Calculated properties

hexagonal HfTi4Sn (No. 191) was studied in DFT-r2SCAN, where its mean Ti spin magnetic moment including the spin polarization it induces equals 0.89 μ_B.